Calculated properties

Compound  Space group  Theory  Remark  Result
MoN/GaSb(110) interface  -  r²SCAN with HSE06 band edges  this method failed a lab check: a barrier's change between two contacts on one III–V crystal; this method failed a lab check: a barrier's change between two nitrides or other such compounds on Si or Ge  Schottky barrier Φn 0.34 eV; Schottky barrier Φp 0.20 eV
NdVO3  P21/m  r²SCAN+U  4f moments left out  magnetic moment 0.00 Bohr magnetons per atom
hexagonal La2NiP2  P63/mmc  r²SCAN  -  bulk modulus K 96 GPa
NaOsBr5  C2/c  r²SCAN+rVV10  -  electron effective mass m* 7.90 mₑ